Zr3Ni5 (space group Cmcm) by r2SCAN => bulk modulus 163 GPa
NbV2C (space group Cmcm) by PBEsol => bulk modulus 262 GPa
Pm2RuGa3 (space group P6_3/mmc) by r2SCAN => bulk modulus 99 GPa
AgVOF4 (space group P2_1/c) by r2SCAN+rVV10 => bulk modulus 36 GPa
Ca3GeSe2S2 (space group P2_1) by r2SCAN+rVV10 => bulk modulus 50 GPa
Mg8CuAs6 (space group P31m) by r2SCAN => bulk modulus 59 GPa
LaCuIn3 (space group I4mm) by PET-OMAD-S (machine-learned potential) => bulk modulus 65 GPa
V2Al5 (space group P4/mbm) by r2SCAN => bulk modulus 104 GPa
CuP2Se (space group Pbca) by r2SCAN+rVV10 => bulk modulus 49 GPa
ScW4Mo5 (space group P4/mmm) by r2SCAN => bulk modulus 231 GPa
PaAu3 (space group Fm-3m) by r2SCAN => bulk modulus 133 GPa
Hf5GaSb3 (space group P6_3/mcm) by r2SCAN => bulk modulus 128 GPa
MnAlF5 (space group C2/c) by r2SCAN+U => bulk modulus 82 GPa
ZrSnSe4 (space group Cmc21) by rVV10 => bulk modulus 27 GPa
Rh3InGe2 (space group P6_3/mmc) by r2SCAN => bulk modulus 160 GPa
BaHf9N12 (space group C2/m) by r2SCAN+rVV10 => bulk modulus 140 GPa